Calculated properties

Task: estimate the r2SCAN result for Ti5CO2N2 (#166).
Answer: reflectance at a wavelength of 450 nm 48 %, reflectance at a wavelength of 550 nm 69 %, reflectance at a wavelength of 633 nm 79 % and reflectance at a wavelength of 650 nm 80 %

Task: estimate the r2SCAN result for La4Pd3Si (#25).
Answer: reflectance at a wavelength of 450 nm 44 %, reflectance at a wavelength of 550 nm 50 %, reflectance at a wavelength of 633 nm 53 % and reflectance at a wavelength of 650 nm 54 %

Task: estimate the r2SCAN result for Y6IrCu5 (#65).
Answer: reflectance at a wavelength of 450 nm 35 %, reflectance at a wavelength of 550 nm 39 %, reflectance at a wavelength of 633 nm 47 % and reflectance at a wavelength of 650 nm 49 %

Q: What does r2SCAN give for Sr6Ag2Ga (#69)?
A: The reflectance at a wavelength of 450 nm is 41 %, the reflectance at a wavelength of 550 nm is 71 %, the reflectance at a wavelength of 633 nm is 70 % and the reflectance at a wavelength of 650 nm is 69 %.

Q: What does r2SCAN give for BaPd3Zn9 (#12)?
A: The reflectance at a wavelength of 450 nm is 56 %, the reflectance at a wavelength of 550 nm is 64 %, the reflectance at a wavelength of 633 nm is 68 % and the reflectance at a wavelength of 650 nm is 69 %.

Q: What does r2SCAN give for Y3Mg3RhGa2 (#189)?
A: The reflectance at a wavelength of 450 nm is 44 %, the reflectance at a wavelength of 550 nm is 62 %, the reflectance at a wavelength of 633 nm is 55 % and the reflectance at a wavelength of 650 nm is 54 %.

Task: estimate the r2SCAN result for Mg6Cu7 (#166).
Answer: reflectance at a wavelength of 450 nm 71 %, reflectance at a wavelength of 550 nm 80 %, reflectance at a wavelength of 633 nm 80 % and reflectance at a wavelength of 650 nm 80 %

Task: estimate the r2SCAN result for PdHg4 (#229).
Answer: reflectance at a wavelength of 450 nm 50 %, reflectance at a wavelength of 550 nm 62 %, reflectance at a wavelength of 633 nm 72 % and reflectance at a wavelength of 650 nm 73 %

Task: estimate the r2SCAN result for GdC2 (I4/mmm).
Answer: reflectance at a wavelength of 450 nm 54 %, reflectance at a wavelength of 550 nm 62 %, reflectance at a wavelength of 633 nm 62 % and reflectance at a wavelength of 650 nm 65 %

Task: estimate the r2SCAN result for Ag2ZnAl (#8).
Answer: reflectance at a wavelength of 450 nm 67 %, reflectance at a wavelength of 550 nm 66 %, reflectance at a wavelength of 633 nm 66 % and reflectance at a wavelength of 650 nm 65 %

Task: estimate the r2SCAN result for Gd2Pt (#62).
Answer: reflectance at a wavelength of 450 nm 40 %, reflectance at a wavelength of 550 nm 46 %, reflectance at a wavelength of 633 nm 53 % and reflectance at a wavelength of 650 nm 53 %

Task: estimate the r2SCAN result for La4Ir3 (#12).
Answer: reflectance at a wavelength of 450 nm 44 %, reflectance at a wavelength of 550 nm 44 %, reflectance at a wavelength of 633 nm 43 % and reflectance at a wavelength of 650 nm 43 %

Q: What does r2SCAN give for Mn2CrGa (#123)?
A: The reflectance at a wavelength of 450 nm is 46 %, the reflectance at a wavelength of 550 nm is 50 %, the reflectance at a wavelength of 633 nm is 53 % and the reflectance at a wavelength of 650 nm is 54 %.

Q: What does r2SCAN give for Ca8AgGa2 (#12)?
A: The reflectance at a wavelength of 450 nm is 56 %, the reflectance at a wavelength of 550 nm is 54 %, the reflectance at a wavelength of 633 nm is 55 % and the reflectance at a wavelength of 650 nm is 57 %.

Task: estimate the r2SCAN result for MgAgIn (#187).
Answer: reflectance at a wavelength of 450 nm 81 %, reflectance at a wavelength of 550 nm 77 %, reflectance at a wavelength of 633 nm 77 % and reflectance at a wavelength of 650 nm 76 %

Q: What does r2SCAN give for CaMg9Ag3 (C2/m)?
A: The reflectance at a wavelength of 450 nm is 73 %, the reflectance at a wavelength of 550 nm is 76 %, the reflectance at a wavelength of 633 nm is 78 % and the reflectance at a wavelength of 650 nm is 79 %.

Task: estimate the r2SCAN result for Sc3AsN (#63).
Answer: reflectance at a wavelength of 450 nm 32 %, reflectance at a wavelength of 550 nm 29 %, reflectance at a wavelength of 633 nm 37 % and reflectance at a wavelength of 650 nm 38 %

Q: What does r2SCAN give for Pr2Pd2In (P4/mbm)?
A: The reflectance at a wavelength of 450 nm is 48 %, the reflectance at a wavelength of 550 nm is 48 %, the reflectance at a wavelength of 633 nm is 49 % and the reflectance at a wavelength of 650 nm is 51 %.

Task: estimate the r2SCAN result for Fe3Al (triiron aluminide) (#194).
Answer: reflectance at a wavelength of 450 nm 55 %, reflectance at a wavelength of 550 nm 57 %, reflectance at a wavelength of 633 nm 61 % and reflectance at a wavelength of 650 nm 61 %

Task: estimate the r2SCAN result for MgCu5Zn7 (#44).
Answer: reflectance at a wavelength of 450 nm 74 %, reflectance at a wavelength of 550 nm 80 %, reflectance at a wavelength of 633 nm 80 % and reflectance at a wavelength of 650 nm 79 %

Task: estimate the r2SCAN result for Ni3Al5 (C2/c).
Answer: reflectance at a wavelength of 450 nm 55 %, reflectance at a wavelength of 550 nm 60 %, reflectance at a wavelength of 633 nm 61 % and reflectance at a wavelength of 650 nm 61 %

Q: What does r2SCAN give for CaPd4Si12 (Im-3)?
A: The reflectance at a wavelength of 450 nm is 55 %, the reflectance at a wavelength of 550 nm is 57 %, the reflectance at a wavelength of 633 nm is 54 % and the reflectance at a wavelength of 650 nm is 53 %.

Task: estimate the r2SCAN result for Mg4IrPdGe2 (#187).
Answer: reflectance at a wavelength of 450 nm 47 %, reflectance at a wavelength of 550 nm 50 %, reflectance at a wavelength of 633 nm 54 % and reflectance at a wavelength of 650 nm 53 %

Q: What does r2SCAN give for La4Ni2Zn3 (#10)?
A: The reflectance at a wavelength of 450 nm is 56 %, the reflectance at a wavelength of 550 nm is 58 %, the reflectance at a wavelength of 633 nm is 58 % and the reflectance at a wavelength of 650 nm is 58 %.